Calculated properties

* In3NPSb in P3m1, no. 156: LDA unit cell volume 143.7 Å³, number of atoms in the cell 6, volume per atom 23.96 Å³